DFT results

At the PET-OMat-S (machine-learned potential) level, orthorhombic MgCu2SiS2Se2 [Fmm2, no. 42] shows a cell volume of 658.7 Å³ and a number of formula units Z of 4.
According to r2SCAN meta-GGA, trigonal CsGaAsH [P3m1, no. 156] has a volume of the unit cell (Z = 1) of 98.31 Å³.
At the DFT (PBEsol) level, Ni4Se3O [I-42m] (remark: doubtful: it relaxed to a cell whose proportions differ from the given one's by over 8%) shows a unit cell volume (16 atoms) of 239.3 Å³ and a volume per atom of 14.96 Å³.
At the GFN1-xTB (tight binding) level, cubic Pt7Au [Fm-3m, no. 225] shows a volume of the conventional unit cell (32 atoms) of 553.6 Å³.
At the HSE03 level, orthorhombic PtRh2Cu [Cmmm, no. 65] shows a volume of the unit cell (Z = 2) of 109.5 Å³ and a volume per atom of 13.69 Å³.
At the HSE06 hybrid DFT level, hexagonal KNbSe2 [P63/mmc, no. 194] shows a cell volume V (Z = 2) of 180.8 Å³.
According to WC, orthorhombic Cs2PdSe2 [Immm, no. 71] has a unit cell volume of 312.2 Å³, a number of formula units Z of 2 and a volume per atom of 31.22 Å³.
According to r2SCAN meta-GGA, monoclinic CuP2O6 [C2/c, no. 15] has a unit-cell volume of 861.1 Å³ and a number of atoms in the cell of 72.
According to r2SCAN meta-GGA, hexagonal DyCo3B2 [P6/mmm, no. 191] has a cell volume V (6 atoms) of 63.90 Å³.
At the MS2 level, cubic TiCu2Al [Fm-3m, no. 225] shows a cell volume (16 atoms) of 211.5 Å³.
According to PET-OMat-S (machine-learned potential), rhombohedral Pt3Mn4 [R3, no. 146] (remark: not the ground state) has a cell volume (hexagonal axes, Z = 3) of 297.9 Å³.
At the SCAN+rVV10 level, ScAl4P3Se3 [Pmm2] shows a unit cell volume of 258.2 Å³, a number of formula units Z of 1 and a volume per atom of 23.47 Å³.
According to HSEsol, orthorhombic Na2ZnS2 [Ibam, no. 72] has a unit cell volume (20 atoms) of 412.4 Å³ and a volume per atom of 20.62 Å³.
At the BEEF-vdW level, orthorhombic LaAgZnAl2 [Imm2, no. 44] shows a unit cell volume of 213.1 Å³ and a number of formula units Z of 2.
According to r²SCAN+rVV10, orthorhombic Bi2O2(TeO3) [Aem2, no. 39] has a cell volume of 1043 Å³, a number of formula units Z of 8 and a volume per atom of 16.30 Å³.
According to r2SCAN meta-GGA, tetragonal SiO2 [I-42d, no. 122] has a cell volume V (36 atoms) of 610.2 Å³ and a volume per atom of 16.95 Å³.